[HSE06 + SOC] Cu2TiTe3 [C2/m]: smallest principal electron effective mass = 0.43 m_e, largest principal electron effective mass = 4.9 m_e, density of states effective mass for electrons = 1.8 m_e, effective density of states in the conduction band at room temperature = 6.2e+19 cm^-3, hole mass = 0.52 m_e, smallest principal hole effective mass = 0.26 m_e
[HSE06 + SOC] skippenite (Bi2Se2Te) [R-3m]: smallest principal electron effective mass = 0.060 m_e, largest principal electron effective mass = 0.66 m_e, density of states effective mass for electrons = 0.11 m_e, effective density of states in the conduction band at room temperature = 9.4e+17 cm^-3, hole mass = 0.36 m_e, smallest principal hole effective mass = 0.27 m_e
[HSE06 + SOC] orthorhombic Ag2CdSe2SnTe2 [Fmm2]: smallest principal electron effective mass = 0.087 m_e, largest principal electron effective mass = 0.096 m_e, density of states effective mass for electrons = 0.075 m_e, effective density of states in the conduction band at room temperature = 5.2e+17 cm^-3, hole mass = 0.31 m_e, smallest principal hole effective mass = 0.13 m_e
[hybrid DFT (HSE06)] monoclinic CoS4Ti2 [C2/m]: smallest principal electron effective mass = 0.42 m_e, largest principal electron effective mass = 12 m_e, density of states effective mass for electrons = 2.1 m_e, effective density of states in the conduction band at room temperature = 7.6e+19 cm^-3, hole mass = 0.75 m_e, smallest principal hole effective mass = 0.40 m_e